Calculated properties

1. monoclinic Sr2LaWO6 (No. 12): HSE06 sizes of the largest moments within atomic spheres (W) 0.41 μB
2. trigonal RbFeSe$_{2}$O$_{8}$ (P321): HSE06 sizes of the largest moments within atomic spheres (Fe) 4.11 μB
3. triclinic ZrCrO$_{4}$ (P1): HSE06 sizes of the largest moments within atomic spheres (Cr) 1.65 μB
4. Li5Fe2(CO3)2(PO4)2 (P1): HSE06 sizes of the largest moments within atomic spheres (Fe) 4.04 μB